Simulation summary

Formula	Symmetry	Case	Functional	Remark	Result
strontium bismuth manganese oxide (SrBiMn2O6)	Cm, monoclinic	-	r2SCAN+U	-	worst-axis ρ0λ 33.4 ×10⁻¹⁶ Ω m²; current spin polarization 100 %
sodium thallium bismuth iodide (Na2TlBiI6)	R3, rhombohedral	-	r2SCAN+rVV10	-	number of 5p electrons per iodine atom in filled states 5.4; occupied I 5p band center relative to the valence band maximum -1.61 eV
Hf-Zr-Ru-Ir compound Hf3Zr3Ru4Ir2	P4/mmm, tetragonal	-	r2SCAN+rVV10	-	enthalpy of formation -0.82 eV/atom
ordered W0.5Mo0.5Te2	Cmm2, orthorhombic	-	r2SCAN+SOC	The undoped crystal's own electrons and holes change the coefficient by 10 μV/K or more up to 10¹⁹ per cm³ at 900 K, and the second set's often at heavier doping and lower temperature too. Those values hang on the gap, and on giving electrons and holes the same relaxation time. r2SCAN usually makes a gap too narrow. HSE06 gives these bands a gap of 1.07 eV	undoped thermopower S at 600 K with relaxation time inversely proportional to the DOS 190 μV K⁻¹; undoped thermopower S at 900 K with relaxation time inversely proportional to the DOS 131 μV K⁻¹
Ba3LaY2Te6	C2/m	-	r2SCAN+rVV10	-	cell volume per atom 35.7 Å³/atom
Mn4SnTe2	I4/mmm	(103) surface	r2SCAN+rVV10	-	surface energy γ 0.84 J/m^2
3C-Ag (100)/wurtzite-derived Mg2PN3 (100) interface	-	-	r2SCAN+rVV10	-	shortest nearest-neighbor distance across the interface 2.40 Å; interface dipole 1.44 eV
zinc-blende GaAs	F-43m, cubic	Cu-Te pair (CuGa–TeAs)	HSE06	shallow levels aren't counted	highest stable q 0 e; most negative stable charge state -1 e